DFT results

β-yttrium fluorosulfide was studied in r2SCAN+rVV10, where its D_calc equals 3.96 g cm⁻³, its formation energy ΔEcp relative to the most competing phases equals 69 meV/atom and its cohesive energy equals 6.10 eV per atom. In the lab, it shows a density of 3.93 g/cm³ (hexagonal β, 293 K, directly measured, not X-ray, direct density measurement).